| Crystal | Space group | Theory | Result |
|---|---|---|---|
| N6TiW4 | #20 | r²SCAN | cell volume (Z = 4) 462.4 Å³ |
| Al2AuCaPd | #42 | r2SCAN-L | cell volume V 394.6 Å³; number of atoms in the cell 20; volume per atom 19.73 Å³ |
| TaW2Cu | F-43m | PET-OMAD-S (machine-learned potential) | cell volume 244.4 Å³; number of formula units Z 4 |
| AuBaGa3 | #107 | HISS | unit cell volume (Z = 2) 225.3 Å³ |
| Sr8RhCu2 | C2/m | r2SCAN+rVV10 | unit cell volume (Z = 2) 922.7 Å³ |
| Cs3Li4O8RbSi2 | #1 | GGA-PBEsol | unit cell volume 272.9 Å³; number of formula units Z 1 |
| In2O7SrTa2 | #12 | r2SCAN+rVV10 | unit-cell volume 343.9 Å³; number of atoms in the cell 24; volume per atom 14.33 Å³ |
| HfPtSi | #11 | GGA-PBEsol | unit cell volume (Z = 6) 284.7 Å³; volume per atom 15.82 Å³ |
| AgAu2Cl6K3 | #12 | GGA-PBEsol | conventional cell volume 896.1 Å³; number of formula units Z 2 |
| Hf3Se8Zr | #25 | GGA-PBEsol | cell volume V 275.9 Å³; number of formula units Z 1; volume per atom 22.99 Å³ |
| F6MnSr | #166 | r2SCAN+rVV10 | cell volume (hexagonal axes) 291.0 Å³; number of atoms in the cell 24 |
| C5NbZr4 | #139 | r²SCAN | volume of the conventional unit cell (20 atoms) 253.4 Å³ |